First-principles data

formula  space group  case  theory  remark  enthalpy of formation [eV per atom]
RaAg2GeS4  I-42m  -  DFT (r2SCAN)  -  -0.91
tetragonal FeRuO₄  No. 109  -  r²SCAN+U  -  -1.39
tetragonal LiAgAlGaS₄  No. 82  -  DFT (LDA)  -  -0.99
monoclinic KCuRhBr₆  No. 5  -  r²SCAN+rVV10  -  -0.77
monoclinic ordered YSn₀.₅Si₀.₅  No. 11  -  DFT (r2SCAN)  -  -0.83
monoclinic As₄Se₃SBr₄  No. 8  -  rVV10  -  -0.43
monoclinic Tl₅SbSe₆  No. 12  -  r²SCAN+rVV10  -  -0.35
C12H14Cl2N2Sn  P21/c  -  r²SCAN+rVV10  -  -0.15
triclinic LaCuPuS₄  No. 2  -  DFT (r2SCAN)  -  -1.74
Zr4ZnSnC2  P-6m2  -  MACE-MPA-0 (machine-learned potential)  -  -0.71
Ga2Al2BAs5  R3m  -  MS0  doubtful: it includes the strain energy of another functional's geometry  -0.29
triclinic Al₃Ga₃N₃P₂As  No. 1  2/2 superlattice  MS-PBEl  doubtful: it includes the strain energy of another functional's geometry  -0.46
V3IrGeSi3  R3  -  N12  -  -0.65
Sc5Se6  C2/m  -  DFT (r2SCAN)  -  -1.94
C9H14Br2O2  P-1  -  r²SCAN+rVV10  -  -0.25
hexagonal Sc₃TiB₈  No. 191  -  DFT (r2SCAN)  -  -0.95
trigonal PdZrS₂  No. 156  -  r²SCAN+rVV10  -  -1.27
monoclinic ordered Al₀.₅Ga₀.₅S  No. 8  -  rVV10  -  -0.87
orthorhombic Fe₂CoRhP₂  No. 26  -  DFT (r2SCAN)  -  -0.46
GdMgFe2O6  P1  -  r²SCAN+U  -  -2.36
trigonal Zr₂PdPt₃Al₂  No. 156  -  DFT (PBEsol)  -  -1.08
Ti2Al  P63/mmc  -  rev-vdW-DF2  -  -0.32
IrAgNi2Al4  R-3m  -  hybrid DFT (HSE06)  -  -0.60
Ti2NbIn  Fm-3m  -  r²SCAN+D3(BJ)  -  -0.17
TaCoNiTi  F-43m  -  DFT (PBEsol)  -  -0.24
monoclinic Ga₄NP₂Sb  No. 6  -  DFT (r2SCAN)  -  -0.18
SrPt6P2  Pa-3  -  DFT (r2SCAN)  -  -0.75
tetragonal LuGa₄N₅  No. 87  -  DFT (r2SCAN)  -  -0.50
rhombohedral Ba₅Mn₃Os₂O₁₅  No. 166  -  r²SCAN+U  -  -2.38
cubic TiNiCu₂  No. 216  -  DFT (r2SCAN)  -  -0.15
MnCoS2  P-4m2  -  SOGGA  doubtful: it includes the strain energy of another functional's geometry  -0.61
orthorhombic Zr₂Ir₃Ni₃  No. 47  -  DFT (r2SCAN)  -  -0.60